Calculated properties

rev-vdW-DF2 gives monoclinic Hf₂Ti₂SnS₁₀ [C2/m] a volume of the unit cell (30 atoms) of 632.7 Å³.